Calculations on GeInPt2Sr in P4/nmm with r2SCAN yield a resistivity times mean free path along worst axis of 18.8 ×10⁻¹⁶ Ω m².

Calculations on Cu6Y2Zn in P-3m1 with r2SCAN yield a resistivity times mean free path along worst axis of 13.1 ×10⁻¹⁶ Ω m².

Calculations on InNi2Te in Pbcm with r2SCAN yield a resistivity times mean free path along worst axis of 16.9 ×10⁻¹⁶ Ω m².

With r2SCAN, we obtain for Sc3Pt5 in Cmmm a resistivity times mean free path along worst axis of 23.7 ×10⁻¹⁶ Ω m².

With r2SCAN, we obtain for AlPd2Pt5 in Pbam a resistivity times mean free path along worst axis of 16.4 ×10⁻¹⁶ Ω m².

With r2SCAN, we obtain for Rh4ScTi3 in P4/mmm a resistivity times mean free path along worst axis of 11.5 ×10⁻¹⁶ Ω m².

Calculations on LaCo6Ga6 in Immm with r2SCAN yield a resistivity times mean free path along worst axis of 25.5 ×10⁻¹⁶ Ω m² and a spin polarisation of current of 17 %.

Calculations on ZrFeCo2 in R-3m with r2SCAN yield a resistivity times mean free path along worst axis of 17.2 ×10⁻¹⁶ Ω m² and a spin polarisation of current of 36 %.

With r2SCAN, we obtain for Fe4MoPt5 in P4/mmm a resistivity times mean free path along worst axis of 43.2 ×10⁻¹⁶ Ω m².

With r2SCAN, we obtain for Ag4Mg3 in R-3 a resistivity times mean free path along worst axis of 10.5 ×10⁻¹⁶ Ω m².

With r2SCAN, we obtain for AlMg2Pt4Y in R-3m a resistivity times mean free path along worst axis of 17.9 ×10⁻¹⁶ Ω m².

With r2SCAN, we obtain for Hf2IrNb in P4/mmm a resistivity times mean free path along worst axis of 19.6 ×10⁻¹⁶ Ω m².